cubic PbCl2 (space group Fm-3m) was studied in RPA@r²SCAN (remark: doubtful: it includes the strain energy of another functional's geometry), where its formation energy equals -1.3 eV per atom. In the lab, PbCl2 (PbCl2 structure, Pnma) shows a formation enthalpy of -359.6 kJ/mol.
Within r²SCAN+U+rVV10, CrOF (space group Pmmn) is found to have a barrier to sliding of 14.44 meV/Å² and a barrier to sliding, at the harder gap if there are two of 14.44 meV/Å².
Within r²SCAN+rVV10, Ba2La2Se5 (space group Cmce) is found to have a formation energy of -2.4 eV per atom.
Within DFT (LDA), rhombohedral MgTl2Te4 (space group R-3m) is found to have a lowest optical phonon at the zone centre (negative if imaginary) of 12.42 cm⁻¹.